Calculated properties

| Compound | Space group | System | Functional | Remark | Result |
|---|---|---|---|---|---|
| KNaPuBr6 | P-31c | - | r2SCAN+rVV10 shifted to the HSE06 gap | - | calculated absorption edge offset above E_g 0.10 eV; lowest photon energy with direct absorption coefficient α_dir ≥ 10 μm⁻¹ 3.06 eV; direct absorption coefficient at 589 nm 0.00 per μm; ideal solar conversion efficiency of a 0.5 micron thick PV cell without phonon-assisted absorption 13.3 % |
| Cu2Te | Cmcm | sheet, 2 layers | rVV10 | - | cleaving energy 0.72 J/m2 |
| Ni3InSnSe2 | R-3m | - | r²SCAN | - | mean Bader effective charge Q_B of Ni -0.01 e; mean Bader effective charge Q_B of In 0.70 e; mean Bader effective charge Q_B of Sn 0.59 e; mean Bader effective charge Q_B of Se -0.63 e |
| Mg3Ni3MnO8 | R-3m, rhombohedral | - | r2SCAN+U | - | magnetic moment 0.00 Bohr magnetons per atom |
| high-temperature tetragonal NbPO5 | - | - | HSE | - | calculated VBM–CBM gap 4.99 eV |
| Mg4Pt3Cd | P4/mmm, tetragonal | - | r²SCAN | - | density of states within about 0.2 eV of the Fermi energy 0.296 states/eV per atom |
| CsOH·2H2O | Pca2_1, orthorhombic | lithium in an interstitial position (Li_i) | r2SCAN with HSE06 band edges | further charges may be stable | number of unpaired electrons in the +1 charge state 0.00; number of unpaired electrons in the 0 charge state 1 |
| NdMn6Sn6 | Immm, orthorhombic | - | r²SCAN | 4f levels left out | calculated band gap including spin-orbit coupling 0.00 eV |
| Ti2CN | R-3m, rhombohedral | - | r2SCAN+DMFT at 600 K with a fixed double counting | - | share of the density of states projected onto magnetic ions at the poorer gap edge in dynamical mean-field theory (0 if there is no gap or a wide band sets it) 0.00 % |
| RhZr | Pm-3m, cubic | - | AM05 | without LO-TO splitting | highest-frequency Γ mode without LO–TO splitting 167 cm^-1 |
| amorphous Sn69Zn25Ga6 oxide | - | - | r2SCAN+rVV10 | a learned potential made the glass | electronic dielectric constant 4.28; static relative permittivity 15.1 |
| film of hexagonal TaS2 (0001) on cubic BaSe (100) | - | - | r2SCAN+rVV10 | - | shortest interatomic distance across the interface 3.26 Å; interface dipole potential 1.52 eV |